Within r²SCAN, Dy5InAl2 (I4/mcm) (remark: 4f moments left out; the magnetic order is undecided) is found to have a net magnetic moment of 1.01 μB per formula unit.

Within r²SCAN, ThGeO4 (thorium germanate) (P4/nbm) is found to have a net magnetic moment of 0.00 μB per formula unit.